Crystal & Space group & Case & Functional & Average outward displacement of the defect's nearest neighbors [angstrom] & max. displacement of host atoms [angstrom] \\
\hline
triclinic ZnGaAlSe$_{3}$Te & P1 & neutral Al antisite on the Zn site, 35-atom supercell & r2SCAN & -0.042 & 0.074 \\